First-principles data

Formula; Symmetry; Theory; Result
SrCuO2; Cmcm; r²SCAN+DMFT at 600 K; magnetic ions' share of the states at the poorer edge of the gap by DMFT, taken as 0 if there is no gap or a wide band sets it 51 %
Nb2V2CoNi; No. 38; r2SCAN; bulk modulus 196 GPa